First-principles data

crystal	symmetry	system	theory	lifetime of electrons at 2 eV by G0W0 from PBEsol [fs]	inelastic mean free path of electrons at 2 eV by G0W0 from PBEsol [nm]	lifetime of holes at 2 eV by G0W0 from PBEsol [fs]	inelastic mean free path of holes at 2 eV by G0W0 from PBEsol [nm]	inelastic mean free path of electrons at 5 eV by G0W0 from PBEsol [nm]
Ti3Nb	Fm-3m	start: PBEsol	G0W0 from PBEsol	3.36	1.5	2.2	0.7	0.5